Calculated properties

Task: estimate the r²SCAN+U result for ScCrV2O6 in #1.
Answer: shear elastic modulus 91.9 GPa, E 241 GPa, lateral contraction ratio ν 0.31, ρ_calc 4.69 g/cm^3, incompressibility K 212 GPa and universal anisotropy factor A_U 0.08